First-principles data

| Formula | Symmetry | Method | Remark | Formation energy per atom [eV atom⁻¹] |
|---|---|---|---|---|
| orthorhombic Ba5SSe4 | Immm, orthorhombic | SCAN+rVV10 | doubtful: it includes the strain energy of another functional's geometry | -2.38 |
| cubic lutetium oxyhydride | F-43m, cubic | r2SCAN meta-GGA | - | -2.47 |
| trigonal Bi2TeSeBr2 | P3m1, trigonal | r2SCAN+rVV10 | - | -0.58 |
| hexagonal Sc3Y2GaN6 | P-6m2, hexagonal | GGA-PBEsol | - | -1.49 |